Computed values

According to r2SCAN+rVV10, the (001) surface of GaCl3 (Cmce) (remark: about 0.4 eV more on a face of like energy) has a surface semi-local DFT electron affinity (EA) of 3.73 eV and a surface ionisation potential from a semi-local functional of 8.13 eV.
At the r2SCAN+rVV10 level, the wurtz-kesterite CZTS(010) surface shows a surface semi-local DFT electron affinity (EA) of 4.65 eV and a surface ionisation potential from a semi-local functional of 5.17 eV. Measurements on Cu2ZnSnS4 (I-4) find a surface ionisation energy of 5.28 eV (single crystal, XPS).